| Crystal | Space group | Case | Theory | Result |
|---|---|---|---|---|
| cubic LaSn3 (111)/hexagonal CuS (0001) | - | - | r²SCAN+rVV10 | interface separation energy 1.27 J m⁻²; minimum atom–atom distance between film and substrate 2.98 angstrom; contact potential difference -1.86 eV |
| Cs2KPdF6 | I4/mmm | - | r²SCAN | E_above_hull 0.0 meV atom⁻¹; cohesion energy 3.66 eV atom⁻¹; ρ 4.56 g cm⁻³ |
| In3GaO6 | Ia-3 | hole transport | HSE06+SOC | S (600 K, doping 1e+18 cm⁻³) 832 uV/K; S (600 K, doping 1e+19 cm⁻³) 634 uV/K; S (600 K, doping 1e+20 cm⁻³) 435 uV/K; S (600 K, doping 1e+21 cm⁻³) 238 uV/K |
| Ge11C5 | P3m1 | - | r²SCAN | atomic volume 17.3 Å³/atom |
| Gd2YTaO7 | Cmcm | - | r²SCAN | E_f -3.64 eV atom⁻¹ |
| YMgCo | Cmcm | - | r²SCAN+SOC | local orbital moment on Co for spin quantisation along the c axis 0.054 Bohr magnetons |
| PdPt4Ag4 | I4/mmm | - | r²SCAN | hyperbolic spectral bandwidth Δ(ħω) 0.00 eV; average interband ε₂ between 800 and 2500 nm 37 |
| La4Pt3Si | Pmm2 | - | r²SCAN | ω_p 3.44 eV; root mean square (RMS) electron velocity on the Fermi surface 4.20 ×10⁵ m/s; ρ_0 × λ 18.7 ×10⁻¹⁶ Ω m²; lowest Drude plasma frequency 1.81 eV; maximum plasma energy ħω_p 4.33 eV; resistivity–mean free path product along the best axis 12.6 ×10⁻¹⁶ Ω m² |
| Co8P8Te5Se3 | P1 | -2% biaxial strain in the (001) plane | r²SCAN | calculated lowest direct band-gap energy E_dir 0.753 eV |
| Gd2O2(CN2) | P-3m1 | - | r²SCAN | E_f -2.32 eV atom⁻¹ |
| CsH2SI | Pmma | - | HSE | calculated band gap 4.72 eV |
| V5Al2C3 | R-3m | - | r²SCAN | shear modulus 152 GPa; Young modulus 363 GPa; Poisson ratio 0.20; ρ 5.08 g cm⁻³; bulk modulus −V(∂P/∂V) 199 GPa; elastic anisotropy index Aᵁ 0.06 |
| Rb2TeS2 | Cmc21 | +1% biaxial strain parallel to (001) | DFT-LDA | E_strained − E_unstrained 0.979 meV atom⁻¹; mean in-plane stress σ_∥ (positive = tensile) 0.528 GPa |
| anti-Ruddlesden–Popper Ca4Bi2O | - | - | r²SCAN and r²SCAN+rVV10 | static ε_r 25.2 |
| FeBr2 | C2/m | - | r²SCAN+U+rVV10 | Fe 3d orbital occupancy per atom 6.2; occupied Fe 3d band center relative to the valence band maximum -3.55 eV; Br 4p orbital occupancy per atom 5.5; occupied Br 4p band center relative to the valence band maximum -2.18 eV |
| Hf3Ti2In3 | P63/mcm | - | r²SCAN | net magnetic moment μ 0.00 Bohr magnetons per atom |